Calculated properties

r²SCAN run on RhIrZn6 [Pmm2] finished: V/N = 13.6 Å^3/atom
PET-OMAD-S+D3(BJ) (machine-learned potential) run on orthorhombic HgCd2ZnSe4 [#25] finished: lowest optical phonon frequency at Γ (imaginary shown as negative) = 20.53 cm-1, lattice thermal conductivity at 300 K, averaged over x, y and z = 1.265 W/m·K, average lattice thermal conductivity of the isotopically pure crystal at 300 K = 1.274 W/m·K